[r²SCAN+rVV10] triclinic Sn3Ge3Cl16 (space group P1, No. 1), +4.5% uniaxial strain along [100], other dimensions held: calculated band gap = 1.86 eV
[HSE06] monoclinic Cs3Er2NpS6 (space group C2/m, No. 12) (remark: 4f levels left out): calculated band gap = 1.81 eV